CaLa2TiO6 (R-3)
functional: r²SCAN
unit cell volume (hexagonal axes, 30 atoms): 407.9 Å³
volume per atom: 13.60 Å³

cubic TcTl2Cl6 (Fm-3m)
functional: r²SCAN+rVV10
volume of the conventional unit cell: 919.4 Å³
number of formula units Z: 4

hexagonal InHf3 (P6_3/mmc)
functional: GGA-PBEsol
volume of the unit cell: 168.3 Å³
number of formula units Z: 2
volume per atom: 21.04 Å³

trigonal ZnCd2Te3 (P3m1)
functional: GGA-PBE
volume of the conventional unit cell (6 atoms): 201.9 Å³
volume per atom: 33.64 Å³

monoclinic NiGd4O4Se4 (C2/m)
functional: r²SCAN
unit cell volume: 487.0 Å³
number of atoms in the cell: 26
volume per atom: 18.73 Å³

SrAl4 (I4/mmm)
functional: GGA-PBEsol
unit-cell volume (Z = 2): 218.0 Å³
volume per atom: 21.80 Å³

Ge2Sn (Imm2)
functional: GGA-PBEsol
unit cell volume: 319.5 Å³
number of formula units Z: 4
volume per atom: 26.63 Å³

monoclinic Cu3PS2Se2 (C2)
functional: GGA-PBEsol
unit cell volume: 292.8 Å³
number of atoms in the cell: 16

WMoO6 (Pc)
functional: SevenNet-0 (machine-learned potential)
unit cell volume: 229.3 Å³
number of formula units Z: 2
volume per atom: 14.33 Å³

hexagonal HfK2Te2Cl (P6_3/mmc)
functional: r²SCAN+rVV10
unit-cell volume (Z = 2): 357.1 Å³
volume per atom: 29.76 Å³

rhombohedral BiNaSSe (R3m)
functional: GGA-PBEsol
unit cell volume (hexagonal axes): 298.6 Å³
number of atoms in the cell: 12
volume per atom: 24.89 Å³

orthorhombic AgRuO5P (Pnna)
functional: HSE06+D3
unit cell volume: 807.0 Å³
number of atoms in the cell: 64
volume per atom: 12.61 Å³

orthorhombic VMnO4 (Pnma)
functional: r²SCAN+U
unit cell volume: 290.6 Å³
number of atoms in the cell: 24

monoclinic Sn7GeSi6C2 (Pm)
functional: SevenNet-l3i5 (machine-learned potential)
volume of the conventional unit cell (16 atoms): 387.5 Å³

orthorhombic ScPO4 (Cmcm)
functional: r²SCAN
cell volume V: 282.7 Å³
number of formula units Z: 4
volume per atom: 11.78 Å³

monoclinic Li2Sr4O10 (C2/m)
functional: r²SCANh
cell volume V: 405.1 Å³
number of atoms in the cell: 32

antiperovskite AgFe3N
functional: r²SCAN
volume of the conventional unit cell: 58.35 Å³
number of formula units Z: 1

monoclinic NiSr2TeO6 (P2_1/c)
functional: r²SCAN+U
unit cell volume: 248.6 Å³
number of formula units Z: 2
volume per atom: 12.43 Å³

monoclinic La3Ca3As2PS3 (Cm)
functional: HSE
cell volume V: 636.2 Å³
number of formula units Z: 2

tetragonal ZnZr2Cd2 (I4/mmm)
functional: r²SCAN
cell volume (10 atoms): 199.9 Å³

tetragonal CaO4 (P4_2/n)
functional: r²SCAN
volume of the unit cell: 135.7 Å³
number of atoms in the cell: 10
volume per atom: 13.57 Å³

Be2Mg4Te3Se2S (Cm)
functional: r²SCAN
volume of the unit cell: 618.4 Å³
number of atoms in the cell: 24
volume per atom: 25.77 Å³

orthorhombic ordered Sn0.4Si0.6 (Imm2)
functional: MACE-MPA-0 (machine-learned potential)
unit-cell volume: 516.7 Å³
number of atoms in the cell: 20

tetragonal NiMn3 (P-4m2)
functional: GGA-PBEsol
unit cell volume (4 atoms): 41.66 Å³